a-Fe43Co34B15Ta8 / DFT-r2SCAN (remark: a learned potential made the glass) / ρ: 9.05 g/cc
melt-quenched amorphous Te81Ge19 / r2SCAN+rVV10 (remark: a learned potential made the glass) / ρ: 5.497 g/cc / Young's modulus of elasticity: 18.501 GPa / average atomic coordination: 2.517 / average bond length: 2.728 Å / energy of formation: 0.087 eV/atom
Ru3Ir (Pmm2) / DFT-r2SCAN / mass density: 15.06 g/cc / average nearest-neighbor distance: 2.652 Å / a-axis lattice constant: 2.711 Å / unit-cell parameter b: 4.285 Å / c: 4.702 Å / mean bond length between the Ir site and its 12 nearest neighbours: 2.685 Å
Co4Ga3Ge (P4/mmm, no. 123) / DFT-r2SCAN / mass density: 9.16 g/cc
melt-quenched amorphous Te42Ge34Se24 / r2SCAN+rVV10 (remark: a learned potential made the glass) / ρ: 5.03 g/cc
CoLa2Si (R3m, no. 160) / r2SCAN+rVV10 (remark: elastically unstable) / mass density: 5.62 g/cc
elpasolite Rb2KGaF6 (Fm-3m) / DFT-r2SCAN / mass density: 3.85 g/cc / energy above the convex hull of competing phases: -16 meV atom⁻¹ / cohesive energy per atom: 4.11 eV/atom
NiPb3Pr5 (P6_3/mcm, no. 193) / DFT-r2SCAN / mass density: 8.33 g/cc / energy above the convex hull of competing phases: 39 meV atom⁻¹ / DOS at the Fermi level: 0.79 per eV per atom
Bi3In4O12Sb (Pm, no. 6) / DFT-r2SCAN / mass density: 8.498 g/cc / average nearest-neighbor distance: 2.142 Å / a-axis lattice constant: 5.561 Å / unit-cell parameter b: 8.101 Å / c: 6.073 Å / lattice angle β of the conventional cell: 90.73 degrees
CaAuP (P63/mmc) / DFT-r2SCAN / mass density: 7.11 g/cc / energy above the convex hull of competing phases: -85 meV atom⁻¹ / DOS at the Fermi level: 0.04 per eV per atom
AgCuHgSiTe4 (I-4, no. 82) / DFT-r2SCAN / mass density: 6.36 g/cc / energy above the convex hull of competing phases: -1 meV atom⁻¹ / cohesive energy per atom: 2.77 eV/atom
Ir2Si (Pnma) / DFT-r2SCAN / mass density: 16.98 g/cc / energy above the convex hull of competing phases: 75 meV atom⁻¹ / cohesive energy per atom: 6.80 eV/atom / DOS at the Fermi level: 0.45 per eV per atom; vs experiment: density 17.066 g/cm³ (X-ray)
Ti2MoB6 (P6/mmm) / DFT-r2SCAN / mass density: 5.55 g/cc / energy above the convex hull of competing phases: 32 meV atom⁻¹ / cohesive energy per atom: 6.64 eV/atom / DOS at the Fermi level: 0.30 per eV per atom
AlRu2Sc (Fm-3m, no. 225) / DFT-r2SCAN / mass density: 7.73 g/cc / energy above the convex hull of competing phases: 36 meV atom⁻¹ / cohesive energy per atom: 5.65 eV/atom / DOS at the Fermi level: 1.00 per eV per atom
Ni6Pr12Zn (Im-3, no. 204) / DFT-r2SCAN / mass density: 6.87 g/cc / energy above the convex hull of competing phases: 3 meV atom⁻¹ / DOS at the Fermi level: 0.82 per eV per atom
S5Sc2Zn2 (P-3m1, no. 164) / r2SCAN+rVV10 / mass density: 3.36 g/cc / energy above the convex hull of competing phases: 127 meV atom⁻¹ / cohesive energy per atom: 4.56 eV/atom
FeNi5Zn4 (P4/mmm, no. 123) / DFT-r2SCAN / mass density: 8.78 g/cc
Ge4NiRh3Y2 (P-4m2, no. 115) / DFT-r2SCAN / mass density: 8.12 g/cc / energy above the convex hull of competing phases: 19 meV atom⁻¹ / cohesive energy per atom: 5.35 eV/atom / DOS at the Fermi level: 0.45 per eV per atom
Cu2Se2SnTe (Imm2, no. 44) / DFT-r2SCAN / mass density: 5.89 g/cc / energy above the convex hull of competing phases: 27 meV atom⁻¹ / cohesive energy per atom: 3.34 eV/atom / DOS at the Fermi level: 0.01 per eV per atom
melt-quenched amorphous Ge35S31Sb21Te13 / r2SCAN+rVV10 (remark: a learned potential made the glass) / ρ: 4.68 g/cc
AlGe4 (I4_1/a, no. 88) / DFT-r2SCAN / mass density: 4.51 g/cc / energy above the convex hull of competing phases: 92 meV atom⁻¹ / cohesive energy per atom: 3.73 eV/atom / DOS at the Fermi level: 0.38 per eV per atom
HfNb2O7 (P2_1/c, no. 14) / r2SCAN+rVV10 / mass density: 6.73 g/cc / energy above the convex hull of competing phases: 13 meV atom⁻¹ / cohesive energy per atom: 7.22 eV/atom
glaserite-type O8Rb3V2Y / DFT-r2SCAN / mass density: 3.90 g/cc / energy above the convex hull of competing phases: -32 meV atom⁻¹ / cohesive energy per atom: 5.54 eV/atom
O5PdRu2 (Pmn2_1, no. 31) / DFT-r2SCAN / mass density: 7.42 g/cc / cohesive energy per atom: 4.71 eV/atom / DOS at the Fermi level: 0.58 per eV per atom